DFT results

OFR2 gives KMgSbBr5Cl (P1) a unit-cell volume (9 atoms) of 290.0 Å³.
PET-OMat-S (machine-learned potential) predicts that In$_2$AlPTe$_3$ (Cm) has a unit cell volume (14 atoms) of 447.0 Å³.
r2SCAN50 gives tetragonal barium metaplumbate a unit cell volume of 296.9 Å³, a number of formula units Z of 4 and a volume per atom of 14.84 Å³.
GGA-PBEsol gives CsLaIn$_2$I$_6$ (R3) a volume of the unit cell (hexagonal axes) of 1447 Å³, a number of formula units Z of 3 and a volume per atom of 48.25 Å³.
WC gives Pb$_2$HgTe$_3$ (P$\bar{3}$m1) a volume of the conventional unit cell (Z = 1) of 189.1 Å³.
BEEF-vdW gives SrIrNiZn (R3m) a unit cell volume (hexagonal axes, Z = 3) of 251.6 Å³.
r²SCAN predicts that V$_{14}$WFe (Cmmm) has a cell volume (32 atoms) of 424.6 Å³ and a volume per atom of 13.27 Å³.
GGA-PBE gives PbSi2Ge3 (C222) a volume of the conventional unit cell of 604.4 Å³, a number of atoms in the cell of 24 and a volume per atom of 25.18 Å³.
DFT-LDA predicts that LiSrIrH$_6$ (F$\bar{4}$3m) has a unit-cell volume (36 atoms) of 365.8 Å³.
r2SCAN+U predicts that Tl2GaNp3O12 (P-1) has a volume of the unit cell of 314.5 Å³ and a number of formula units Z of 1.
GGA-PBEsol predicts that Zr$_2$Ta$_2$C$_3$Si (Imm2) has a cell volume of 210.9 Å³ and a number of atoms in the cell of 16.
r2SCAN+rVV10 gives WReS$_2$Se$_2$ (P$\bar{6}$m2) a volume of the conventional unit cell of 117.9 Å³ and a number of formula units Z of 1.